Crystal, Space group, Theory, Result
ZrC (zirconium(IV) carbide), P63/mmc, PET-OMat-S (machine-learned potential), unit-cell volume 61.72 Å³; number of atoms in the cell 4
Ba2In2O5, Ima2, r2SCAN+rVV10, unit-cell volume (36 atoms) 605.9 Å³